We ran r²SCAN on Y2CrIr3 (R-3m) and found that its EFG Vzz (Y) is 1.68 ×10²¹ V/m², its ηQ(Y) is 0.00, its EFG Vzz (Cr) is -3.17 ×10²¹ V/m², its ηQ(Cr) is 0.00, its size of the Cr NMR quadrupolar coupling CQ is 11.5 MHz and its highest-frequency Cr NQR line is 5.76 MHz.